formula  symmetry  functional  result
Y<sub>4</sub>Ga<sub>2</sub>O<sub>9</sub>  P2<sub>1</sub>/c, no. 14  r2SCAN shifted to the HSE06 gap  static refractive index n(0) 1.85; electronic contribution to the dielectric constant 3.43; optical constant n at 589 nm 1.88; birefringence in the long-wavelength limit 0.026; Δn at 589 nm 0.028; Abbe coefficient 45
YScIn2O6  R3  r2SCAN shifted to the HSE06 gap  static refractive index n(0) 1.98; electronic contribution to the dielectric constant 3.93; optical constant n at 589 nm 2.02; birefringence in the long-wavelength limit 0.047; Δn at 589 nm 0.050; Abbe coefficient 34
UTl₂CsCl₆  R3  r2SCAN+U shifted to the HSE06 gap  static refractive index n(0) 1.76; electronic contribution to the dielectric constant 3.10; optical constant n at 589 nm 1.81; birefringence in the long-wavelength limit 0.013; Δn at 589 nm 0.013; Abbe coefficient 17
C<sub>8</sub>HF<sub>7</sub>N<sub>2</sub>  P3<sub>2</sub>, no. 145  r2SCAN+rVV10 shifted to the HSE06 gap  static refractive index n(0) 1.69; electronic contribution to the dielectric constant 2.84; optical constant n at 589 nm 1.73; birefringence in the long-wavelength limit 0.168; Δn at 589 nm 0.191; Abbe coefficient 19
Bi<sub>2</sub>CuF<sub>12</sub>  P-1, no. 2  r2SCAN+rVV10 shifted to the HSE06 gap  static refractive index n(0) 1.72; electronic contribution to the dielectric constant 2.95; optical constant n at 589 nm 1.79; birefringence in the long-wavelength limit 0.145; Δn at 589 nm 0.239; Abbe coefficient 8.6
Mn<sub>2</sub>CrNpO<sub>8</sub>  Cmm2, no. 35  r2SCAN+U shifted to the HSE06 gap  static refractive index n(0) 2.64; electronic contribution to the dielectric constant 6.97; optical constant n at 589 nm 2.69; birefringence in the long-wavelength limit 0.261; Δn at 589 nm 0.437; photon energy at which the direct absorption coefficient reaches 1 μm⁻¹ 2.00 eV
PbCdI4  C2/m  r2SCAN+rVV10 shifted to the HSE06 gap  static refractive index n(0) 2.36; electronic contribution to the dielectric constant 5.58; optical constant n at 589 nm 2.52; birefringence in the long-wavelength limit 0.087; Δn at 589 nm 0.111; Abbe coefficient 11
Sr<sub>4</sub>Ce<sub>3</sub>NpN<sub>8</sub>  R-3m, no. 166  r2SCAN shifted to the HSE06 gap  static refractive index n(0) 2.88; electronic contribution to the dielectric constant 8.31; optical constant n at 589 nm 2.80; birefringence in the long-wavelength limit 0.313; Δn at 589 nm 0.214; photon energy at which the direct absorption coefficient reaches 1 μm⁻¹ 1.22 eV
Na<sub>2</sub>CrVSe<sub>4</sub>  P2/m, no. 10  r2SCAN shifted to the HSE06 gap  static refractive index n(0) 2.99; electronic contribution to the dielectric constant 8.95; optical constant n at 589 nm 2.72; birefringence in the long-wavelength limit 0.712; Δn at 589 nm 0.345; photon energy at which the direct absorption coefficient reaches 1 μm⁻¹ 1.06 eV
NaFe<sub>2</sub>Mo<sub>2</sub>O<sub>8</sub>(OH)·H<sub>2</sub>O  Cm, no. 8  r2SCAN+U shifted to the HSE06 gap  static refractive index n(0) 2.00; electronic contribution to the dielectric constant 3.99; optical constant n at 589 nm 2.08; birefringence in the long-wavelength limit 0.098; Δn at 589 nm 0.112; photon energy at which the direct absorption coefficient reaches 1 μm⁻¹ 2.86 eV
MgZnO2  Pmc21  r2SCAN shifted to the HSE06 gap  static refractive index n(0) 1.77; electronic contribution to the dielectric constant 3.12; optical constant n at 589 nm 1.80; birefringence in the long-wavelength limit 0.012; Δn at 589 nm 0.014; Abbe coefficient 29
cubic double perovskite La<sub>2</sub>CoFeO<sub>6</sub>  -  r2SCAN+U shifted to the HSE06 gap  static refractive index n(0) 2.37; electronic contribution to the dielectric constant 5.60; optical constant n at 589 nm 2.47; Abbe coefficient 17; photon energy at which the direct absorption coefficient reaches 1 μm⁻¹ 3.99 eV; computed absorption onset relative to the band gap 0.17 eV
potassium pentafluorobismuthate(III) (K<sub>2</sub>BiF<sub>5</sub>)  Pnma, no. 62  r2SCAN shifted to the HSE06 gap  static refractive index n(0) 1.56; electronic contribution to the dielectric constant 2.44; optical constant n at 589 nm 1.58; birefringence in the long-wavelength limit 0.016; Δn at 589 nm 0.017; Abbe coefficient 48
CaPu2Cl8  C2/m  r2SCAN+rVV10 shifted to the HSE06 gap  static refractive index n(0) 1.79; electronic contribution to the dielectric constant 3.22; optical constant n at 589 nm 1.82; birefringence in the long-wavelength limit 0.085; Δn at 589 nm 0.091; Abbe coefficient 46
Ag<sub>2</sub>GeS<sub>3</sub>  Cmc2<sub>1</sub>, no. 36  r2SCAN shifted to the HSE06 gap  static refractive index n(0) 2.59; electronic contribution to the dielectric constant 6.71; optical constant n at 589 nm 2.95; birefringence in the long-wavelength limit 0.074; Δn at 589 nm 0.166; photon energy at which the direct absorption coefficient reaches 1 μm⁻¹ 1.82 eV
PdRuF<sub>6</sub>  P-31c, no. 163  r2SCAN shifted to the HSE06 gap  static refractive index n(0) 2.05; electronic contribution to the dielectric constant 4.19; optical constant n at 589 nm 2.34; birefringence in the long-wavelength limit 0.190; Δn at 589 nm 0.420; photon energy at which the direct absorption coefficient reaches 1 μm⁻¹ 2.36 eV
RbNp<sub>3</sub>O<sub>9</sub>  Pm, no. 6  r2SCAN shifted to the HSE06 gap  static refractive index n(0) 2.10; electronic contribution to the dielectric constant 4.43; optical constant n at 589 nm 2.20; birefringence in the long-wavelength limit 0.120; Δn at 589 nm 0.142; photon energy at which the direct absorption coefficient reaches 1 μm⁻¹ 2.73 eV
ScNbIr2Bi2  Pmn21  r2SCAN shifted to the HSE06 gap with spin–orbit coupling  static refractive index n(0) 4.25; electronic contribution to the dielectric constant 18.1; optical constant n at 589 nm 5.36; birefringence in the long-wavelength limit 0.029; Δn at 589 nm 0.068; photon energy at which the direct absorption coefficient reaches 1 μm⁻¹ 0.95 eV
C<sub>12</sub>H<sub>8</sub>FeN<sub>4</sub>S<sub>2</sub>  C2/c, no. 15  r2SCAN+rVV10 shifted to the HSE06 gap  static refractive index n(0) 2.06; electronic contribution to the dielectric constant 4.26; optical constant n at 589 nm 2.26; birefringence in the long-wavelength limit 0.519; Δn at 589 nm 0.688; photon energy at which the direct absorption coefficient reaches 1 μm⁻¹ 2.45 eV
RbTlGa<sub>2</sub>I<sub>4</sub>  P2/m, no. 10  r2SCAN+rVV10 shifted to the HSE06 gap  static refractive index n(0) 2.33; electronic contribution to the dielectric constant 5.44; optical constant n at 589 nm 2.53; birefringence in the long-wavelength limit 0.011; Δn at 589 nm 0.016; photon energy at which the direct absorption coefficient reaches 1 μm⁻¹ 2.73 eV
ordered Rb<sub>1.5</sub>K<sub>0.5</sub>F<sub>3</sub>  C2/m, no. 12  r2SCAN shifted to the HSE06 gap  static refractive index n(0) 1.43; electronic contribution to the dielectric constant 2.05; optical constant n at 589 nm 1.46; birefringence in the long-wavelength limit 0.236; Δn at 589 nm 0.283; Abbe coefficient 21
LaYNBr3  C2/m  r2SCAN+rVV10 shifted to the HSE06 gap  static refractive index n(0) 2.06; electronic contribution to the dielectric constant 4.24; optical constant n at 589 nm 2.13; birefringence in the long-wavelength limit 0.063; Δn at 589 nm 0.077; Abbe coefficient 21
CuAl2AsSe2  I-4m2  r2SCAN shifted to the HSE06 gap  static refractive index n(0) 2.61; electronic contribution to the dielectric constant 6.80; optical constant n at 589 nm 2.81; birefringence in the long-wavelength limit 0.050; Δn at 589 nm 0.112; photon energy at which the direct absorption coefficient reaches 1 μm⁻¹ 1.95 eV
C26H22Cu3N8O10  P-1  r2SCAN+rVV10 shifted to the HSE06 gap  static refractive index n(0) 1.88; electronic contribution to the dielectric constant 3.55; optical constant n at 589 nm 2.02; birefringence in the long-wavelength limit 0.292; Δn at 589 nm 0.390; photon energy at which the direct absorption coefficient reaches 1 μm⁻¹ 2.80 eV
Na<sub>2</sub>HgGaF<sub>8</sub>  Cmmm, no. 65  r2SCAN shifted to the HSE06 gap  static refractive index n(0) 1.71; electronic contribution to the dielectric constant 2.92; optical constant n at 589 nm 1.16; birefringence in the long-wavelength limit 0.323; Δn at 589 nm 1.737; photon energy at which the direct absorption coefficient reaches 1 μm⁻¹ 1.90 eV
Rb<sub>2</sub>PuCl<sub>5</sub>  Pnma, no. 62  r2SCAN+rVV10 shifted to the HSE06 gap  static refractive index n(0) 1.68; electronic contribution to the dielectric constant 2.81; optical constant n at 589 nm 1.70; birefringence in the long-wavelength limit 0.012; Δn at 589 nm 0.017; Abbe coefficient 48
Bi<sub>4</sub>SnTe<sub>7</sub>  P-3m1, no. 164  r2SCAN+rVV10 shifted to the HSE06 gap  static refractive index n(0) 5.27; electronic contribution to the dielectric constant 27.7; optical constant n at 589 nm 6.56; birefringence in the long-wavelength limit 0.247; Δn at 589 nm 0.619; photon energy at which the direct absorption coefficient reaches 1 μm⁻¹ 1.01 eV
C<sub>15</sub>H<sub>14</sub>F<sub>2</sub>O<sub>3</sub>S  P-1, no. 2  r2SCAN+rVV10 shifted to the HSE06 gap  static refractive index n(0) 1.74; electronic contribution to the dielectric constant 3.04; optical constant n at 589 nm 1.78; birefringence in the long-wavelength limit 0.299; Δn at 589 nm 0.337; Abbe coefficient 27
BaZn<sub>2</sub>Sn<sub>2</sub>O<sub>7</sub>  I4/mmm, no. 139  r2SCAN shifted to the HSE06 gap  static refractive index n(0) 1.98; electronic contribution to the dielectric constant 3.93; optical constant n at 589 nm 2.03; birefringence in the long-wavelength limit 0.002; Δn at 589 nm 0.000; Abbe coefficient 29
Pu<sub>3</sub>TeBr<sub>7</sub>  P3m1, no. 156  r2SCAN+rVV10 shifted to the HSE06 gap  static refractive index n(0) 1.97; electronic contribution to the dielectric constant 3.90; optical constant n at 589 nm 2.07; birefringence in the long-wavelength limit 0.150; Δn at 589 nm 0.216; photon energy at which the direct absorption coefficient reaches 1 μm⁻¹ 2.73 eV
Cs<sub>2</sub>Rb<sub>2</sub>OI<sub>2</sub>  I4/mmm, no. 139  r2SCAN+rVV10 shifted to the HSE06 gap  static refractive index n(0) 1.73; electronic contribution to the dielectric constant 2.98; optical constant n at 589 nm 1.77; birefringence in the long-wavelength limit 0.072; Δn at 589 nm 0.098; photon energy at which the direct absorption coefficient reaches 1 μm⁻¹ 3.12 eV
BiMgIO<sub>6</sub>  P312, no. 149  r2SCAN shifted to the HSE06 gap  static refractive index n(0) 2.09; electronic contribution to the dielectric constant 4.37; optical constant n at 589 nm 2.17; birefringence in the long-wavelength limit 0.015; Δn at 589 nm 0.019; Abbe coefficient 16